- Y3Au2Si (P4/mmm): r²SCAN product of resistivity and electron mean free path along the c direction 24.54 10⁻¹⁶ Ω m²
- ordered Ta0.5Nb0.5WC (P3m1): r²SCAN product of resistivity and electron mean free path along the c direction 9.955 10⁻¹⁶ Ω m²